DFT results

BiSc2O2 (I4/mmm) by r2SCAN+rVV10 => unit-cell volume (10 atoms) 169.1 Å³
InSn2As (I-42d) by r2SCAN+rVV10 => unit-cell volume (Z = 4) 509.6 Å³
AlGaTe5 (I-4) by SCAN+rVV10 => unit-cell volume 442.0 Å³, number of formula units Z 2
RbTlWO4 (C2) by r2SCAN meta-GGA => unit-cell volume 576.2 Å³, number of atoms in the cell 28
Na2CrReO6 (P21/c) by r2SCAN+U => unit-cell volume 213.0 Å³, number of atoms in the cell 20, volume per atom 10.65 Å³
pyrochlore PbTiO3 by DFT (PBE) => unit-cell volume (80 atoms) 1107 Å³
BaSrAu4Sn4 (P4mm) by PET-OMat-S (machine-learned potential) => unit-cell volume 266.7 Å³, number of atoms in the cell 10, volume per atom 26.67 Å³
Zn3Cu2O4Cl2 (I4/mmm) by DFT-LDA => unit-cell volume (Z = 2) 252.1 Å³, volume per atom 11.46 Å³